DFT results

Task: estimate the HSE06 result for tetragonal Cd1 O8 V4 Zn1 [I$\bar{4}$, #82].
Answer: total spin moment 0.00 μB per formula unit

Task: estimate the r2SCAN result for tetragonal Al2 Mn1 Ta1 [P4/mmm, #123] (remark: doubtful: it relaxed to a cell whose proportions differ from the given one's by over 8%; another spin order may be lower).
Answer: total spin moment 3.09 μB per formula unit